Q: What does r2SCAN give for Mg<sub>3</sub>ZnO<sub>4</sub> in P-43m, cubic?
A: The ΔE(VB1–VB2) is 0.00 eV.

Task: estimate the r2SCAN result for NaPbGaF<sub>6</sub> in P312, trigonal.
Answer: ΔE(VB1–VB2) 1.46 eV